At the r²SCAN+rVV10 level, C6H8AgIN2 [P-1] shows an average QTAIM charge of Ag of 0.36 e, an average QTAIM charge of C of 0.22 e, an average QTAIM charge of N of -1.21 e, an average QTAIM charge of H of 0.15 e and an average QTAIM charge of I of -0.42 e.
According to r²SCAN, rhombohedral Pd$_3$CeRb$_2$F$_{12}$ [R-3m] has an average QTAIM charge of Rb of 0.93 e, an average QTAIM charge of Ce of 2.57 e, an average QTAIM charge of Pd of 1.15 e and an average QTAIM charge of F of -0.66 e.
At the r²SCAN level, BeAl2SiN4 [I-42m] shows an average QTAIM charge of Be of 1.73 e, an average QTAIM charge of Al of 2.48 e, an average QTAIM charge of Si of 3.15 e and an average QTAIM charge of N of -2.46 e.
At the r²SCAN level, tetragonal Pt$_5$Ni$_4$Co$_4$ [I4/m] shows an average QTAIM charge of Co of 0.50 e, an average QTAIM charge of Ni of 0.14 e and an average QTAIM charge of Pt of -0.51 e.
According to r²SCAN+U, K2PbNpCl8 [P2/m] has an average QTAIM charge of K of 0.87 e, an average QTAIM charge of Pb of 1.37 e, an average QTAIM charge of Np of 2.37 e and an average QTAIM charge of Cl of -0.69 e.
According to r²SCAN, orthorhombic AlZnCu [Imm2] has an average QTAIM charge of Cu of -0.78 e, an average QTAIM charge of Zn of -0.44 e and an average QTAIM charge of Al of 1.22 e.
At the r²SCAN+rVV10 level, orthorhombic TlAgPo [Pnma] shows an average QTAIM charge of Ag of 0.03 e, an average QTAIM charge of Tl of 0.39 e and an average QTAIM charge of Po of -0.41 e.
At the r²SCAN level, orthorhombic Y2MnFe2 [Pmmn] shows an average QTAIM charge of Y of 1.43 e, an average QTAIM charge of Mn of -0.54 e and an average QTAIM charge of Fe of -1.16 e.
At the r²SCAN level, orthorhombic Au$_2$AgBa$_4$ [Pnma] shows an average QTAIM charge of Ba of 1.12 e, an average QTAIM charge of Ag of -1.39 e and an average QTAIM charge of Au of -1.54 e.
According to r²SCAN, hexagonal Co$_3$HoB$_2$ [P6/mmm] has an average QTAIM charge of Ho of 1.52 e, an average QTAIM charge of Co of -0.19 e and an average QTAIM charge of B of -0.48 e.
At the r²SCAN+rVV10 level, C16H10AgClN2O4 [Pc] shows an average QTAIM charge of Ag of 0.68 e, an average QTAIM charge of C of 0.12 e, an average QTAIM charge of O of -1.04 e, an average QTAIM charge of N of -1.28 e, an average QTAIM charge of H of 0.09 e and an average QTAIM charge of Cl of 3.25 e.
At the r²SCAN level, BaLaPd10 [Pmmm] shows an average QTAIM charge of Ba of 1.31 e, an average QTAIM charge of La of 1.72 e and an average QTAIM charge of Pd of -0.30 e.